First-principles data

According to r2SCAN meta-GGA, CaHf(BO$_3$)$_2$ (R$\bar{3}$) has a unit-cell volume (hexagonal axes, 30 atoms) of 337.2 Å³ and a volume per atom of 11.24 Å³.

At the PET-MAD-S 1.6 (machine-learned potential) level, ordered InP$_{0.25}$As$_{0.75}$ (Amm2) shows a unit-cell volume (16 atoms) of 443.5 Å³.

At the r2SCAN+D3(BJ) level, InAlS$_2$ (Ima2) shows a unit-cell volume of 373.8 Å³, a number of formula units Z of 4 and a volume per atom of 23.36 Å³.

According to r2SCAN meta-GGA, KMgVO$_4$ (potassium magnesium orthovanadate) (R$\bar{3}$) has a unit-cell volume (hexagonal axes) of 638.0 Å³, a number of atoms in the cell of 42 and a volume per atom of 15.19 Å³.

At the HSEsol level, LiBaBSe$_3$ (P2$_1$2$_1$2$_1$) shows a unit-cell volume of 563.5 Å³ and a number of atoms in the cell of 24.

According to HSE06 hybrid DFT, GeSn$_2$Te$_3$ (C2/m) has a unit-cell volume of 361.6 Å³ and a number of formula units Z of 2.

According to r2SCAN+D3(BJ), zinc-blende boron monophosphide (F$\bar{4}$3m) has a unit-cell volume (Z = 4) of 92.39 Å³ and a volume per atom of 11.55 Å³.

At the r2SCAN+rVV10 level, SrSb$_2$ (P2$_1$/m) shows a unit-cell volume (6 atoms) of 191.6 Å³.

At the DFT (PBEsol) level, Mg$_3$Y$_3$PdAgAl (P$\bar{6}$) shows a unit-cell volume (9 atoms) of 201.1 Å³ and a volume per atom of 22.35 Å³.

According to r2SCAN meta-GGA, SrSnS$_2$ (Cm) has a unit-cell volume of 214.8 Å³, a number of formula units Z of 2 and a volume per atom of 26.85 Å³.

At the SCAN level, MgSiN$_2$ (magnesium silicon nitride) (R3m) shows a unit-cell volume (hexagonal axes) of 129.0 Å³ and a number of atoms in the cell of 12.

At the r2SCAN meta-GGA level, Sc$_3$Cu$_2$ (P4/mmm) shows a unit-cell volume (Z = 2) of 186.5 Å³.